r²SCAN with HSE06 band edges gives largely disordered TaTl on an a-HfO$_{2}$ substrate, interfacial oxygen 7 nm⁻² (remark: a learned potential made the glass; doubtful) an E$_{F}$ − E$_{v}$ at the interface of 3.614 eV. r²SCAN+rVV10 predicts that C$_{18}$H$_{16}$MnN$_{5}$O$_{4}$ (P$\bar{1}$, No. 2) (remark: without LO-TO splitting) has a maximum zone-center phonon frequency (no LO-TO splitting) of 3199 cm^-1.